First-principles data

r2SCAN gives Y3In5 (Cmcm) a K$_0$ of 63 GPa.
HSE06 gives the nickel scandium iodide NiSc$_3$I$_3$ (P2$_1$/m) a calculated band gap in the presence of spin-orbit coupling of 0.00 eV.
r2SCAN predicts that K$_2$O$_6$IBr (R3m) has an average volume per atom of 17.3 Å^3/atom.
Hartree-Fock gives ordered In$_{0.2}$Al$_{0.8}$P (R3m) an average volume per atom of 22.3 Å^3/atom.
r2SCAN predicts that intermetallic Zr$_4$MnZn$_3$ (P4/mmm) has a g(E$_F$) of 0.55 per eV per atom.
r2SCAN+rVV10 shifted to the HSE06 gap predicts that Sr$_2$GaSiP (P2$_1$/m) has a long-wavelength refractive index of 3.52, a high-frequency dielectric constant of 12.4, a n at 589 nm of 3.35, an optical birefringence (λ → ∞) of 0.952, a double refraction for 589 nm light of 0.745 and a direct optical absorption onset E$_{onset}$ at 1 μm⁻¹ of 1.13 eV.
r2SCAN+rVV10 gives P63/mmc Mg(0001) on F-43m BP(110) (remark: this method failed a lab check: work of separation) a work of separation per unit area of 1.80 J m⁻².
PBEsol gives the ruthenium platinum nickel silicide RuPt$_4$NiSi$_4$ (Amm2) (with the lattice vectors of RuPt$_4$NiGe$_4$) an elastic Debye temperature θ$_D$ of 294.4 K.
r2SCAN gives intermetallic La$_2$Ni$_2$Zn (Immm) an interband ε$_2$ at 0.5 eV of 55, an interband ε$_2$ at 0.75 eV of 44, an interband ε$_2$ at 1 eV of 39, an interband ε$_2$ at 1.25 eV of 34, an interband ε$_2$ at 1.5 eV of 28 and an interband ε$_2$ at 2 eV of 23.
r2SCAN gives a Mo substitutional on Al in melt-quenched amorphous O-Al (40 at.% Al, balance O) (site-averaged value, E$_F$ = E$_v$, elemental references Mo (A2, bcc) and Al (A1, fcc)) (remark: the same calculation in HSE06 failed its lab check; a learned potential made the glass) a ΔH$_f$ of the defect, charge state +3 of 0.57 eV, a ΔH$_f$ of the defect, charge state +2 of 0.87 eV, a ΔH$_f$ of the defect, charge state +1 of 2.52 eV, a ΔH$_f$ of the defect, charge state 0 of 5.05 eV and a ΔH$_f$ of the defect, charge state -1 of 9.14 eV.
HSE06 gives the lead indium sulfide PbIn$_2$S$_4$ (Pnma) a calculated smallest direct gap of 2.43 eV, a calculated band gap in the presence of spin-orbit coupling of 2.00 eV and a calculated smallest same-k valence-to-conduction gap with SOC of 2.35 eV.
r2SCAN-L predicts that PdGeTe (F$\bar{4}$3m) has an E$_{form}$ of -0.15 eV per atom.
r2SCAN predicts that the magnesium iridium gallium boride Mg$_3$Ir$_3$Ga$_2$B (P$\bar{6}$2m) has an interband ε$_2$ at 0.5 eV of 55, an interband ε$_2$ at 0.75 eV of 53, an interband ε$_2$ at 1 eV of 28, an interband ε$_2$ at 1.25 eV of 22, an interband ε$_2$ at 1.5 eV of 19 and an interband ε$_2$ at 2 eV of 15.
r2SCAN gives intermetallic Co$_2$NiGa (Cmcm) an average Bader volume of Co of 11.1 Å^3, an average Bader volume of Ni of 11.6 Å^3 and an average Bader volume of Ga of 11.6 Å^3.
r2SCAN predicts that CaAl$_2$O(BO$_3$)$_2$ (R$\bar{3}$c) has a ⟨q$_{Bader}$⟩(Ca) of 1.66 e, a ⟨q$_{Bader}$⟩(Al) of 2.58 e, a ⟨q$_{Bader}$⟩(B) of 2.43 e and a ⟨q$_{Bader}$⟩(O) of -1.67 e.
r2SCAN gives the zirconium tantalum carbide ZrTa$_5$C$_6$ (C2/m) a wavelength at the reflectance minimum of 420 nm and a reflectance at the dip minimum of 26 %.
r2SCAN+rVV10 gives melt-quenched amorphous Ta$_{0.65}$Ga$_{0.35}$O$_{2.15}$ (remark: a learned potential made the glass) a harmonic heat capacity at 100 K of 0.145 J/(g K), a harmonic heat capacity at 150 K of 0.210 J/(g K), a harmonic heat capacity at 200 K of 0.261 J/(g K), a harmonic heat capacity at 250 K of 0.299 J/(g K), a harmonic heat capacity at 300 K of 0.328 J/(g K) and a harmonic heat capacity at 400 K of 0.367 J/(g K).
r2SCAN+rVV10 gives K3Tm2SbTe6 (C2/m) (remark: 4f levels left out) a calculated smallest direct gap of 2.28 eV, a calculated band gap in the presence of spin-orbit coupling of 2.01 eV and a calculated smallest same-k valence-to-conduction gap with SOC of 2.06 eV.
r2SCAN gives intermetallic LaNi$_2$ZnAl$_4$ (Immm) a ⟨q$_{Bader}$⟩(La) of 1.46 e, a ⟨q$_{Bader}$⟩(Ni) of -2.75 e, a ⟨q$_{Bader}$⟩(Zn) of -0.29 e and a ⟨q$_{Bader}$⟩(Al) of 1.09 e.
r2SCAN with HSE06 band edges gives a La vacancy in tetragonal LaNbO$_4$ (at the chemical potential limit most favorable to the defect) (remark: further charges may be stable) an E$_{form}$ (E$_F$ at midgap) of 1.90 eV.
r2SCAN+rVV10 gives SrTiO$_3$(100) on a WO$_3$(001) substrate a minimum distance across the interface d$_{min}$ of 2.74 Å.
r2SCAN+rVV10 gives PTeS$_3$ (P2$_1$/c) a calculated smallest direct gap of 1.30 eV and a calculated band gap in the presence of spin-orbit coupling of 1.19 eV.
r2SCAN predicts that intermetallic Fe$_2$Pt$_3$Ag (P4/mmm) has a principal EFG component V$_{zz}$ at the Fe site of 1.53 ×10²¹ V/m², an asymmetry parameter of the electric field gradient at Fe of 0.00, a principal EFG component V$_{zz}$ at the Ag site of -1.81 ×10²¹ V/m² and an asymmetry parameter of the electric field gradient at Ag of 0.00.
r2SCAN gives the thorium platinum beryllium silicide Th$_2$Pt$_4$BeSi$_3$ (P$\bar{4}$m2) a total DOS at the Fermi energy calculated with SOC of 0.50 per eV per atom.
r2SCAN+rVV10 with HSE06 band edges gives a Te substitutional on Sb in příbramite (CuSbSe$_2$) (Pnma) (at the chemical potential limit most favorable to the defect) a formation energy in the +1 charge state with the Fermi level at the valence band maximum of 0.26 eV, a formation energy in the 0 charge state with the Fermi level at the valence band maximum of 0.91 eV and a formation energy in the -1 charge state with the Fermi level at the valence band maximum of 1.57 eV.
r2SCAN+rVV10 gives the barium platinum sulfide Ba$_3$PtS$_2$ (Immm) (at 300 kelvin) a κ$_{lat}$ of 3.7 W m-1 K-1, a lattice thermal conductivity κ$_l$ in the absence of isotopic disorder of 3.7 W m-1 K-1, a lattice thermal conductivity at a grain size of 100 nm of 2.3 W m-1 K-1, a thermal diffusivity α (lattice only) of 3.0 mm²/s, a constant-volume heat capacity of 1.24 MJ/(m³ K) and a heat-capacity-weighted anharmonic phonon linewidth as a percentage of frequency of 1.5.
r2SCAN+rVV10 gives CdI2 (P3m1) an energy above the convex hull of 0.0 meV atom⁻¹, a cohesive energy of 2.12 eV per atom, a calculated density of 5.65 g/cc and a formation energy per atom including spin-orbit coupling of -0.696 eV per atom. Measurements on CdI2 (hexagonal) find a formation enthalpy of -203.3 kJ/mol (298 K). Measurements on CdI2 (phase not stated) find a cohesive energy of 1.77 eV per atom. Measurements on CdI2 (α) find a density of 5.67 g/cm³.
r2SCAN+U predicts that the copper molybdenum oxide CuMoO$_4$ (Cmcm) has a net spin moment of 0.00 μ_B/atom.
r2SCAN predicts that a tetragonal perovskite SrRuO$_3$(1 0 1) slab (I4/mcm) (terminated by SrO over O and, on the other side, terminated by O over Ru) has a surface energy γ̄ (mean of top and bottom surfaces) of 1.64 J m⁻² and a mean tensile surface stress averaged over in-plane directions of 0.6 N/m.
optB86b-vdW predicts that intermetallic Mg$_6$NiPtPd$_4$ (I4/mmm) has an E$_{form}$ of -0.66 eV per atom.
r2SCAN+rVV10 predicts that MgC$_2$S$_2$O$_6$F$_6$ (R$\bar{3}$) has an energy above the convex hull of 144 meV atom⁻¹, a cohesive energy of 4.50 eV per atom and a calculated density of 2.50 g/cc.
PBEsol+U predicts that the cesium manganese bromide CsMnBr$_3$ (P6$_3$/mmc) (biaxially strained by -1% in the (0001) plane) (remark: not the ground state; doubtful) has a directionally averaged hole effective mass (harmonic mean) of 0.888 m_0.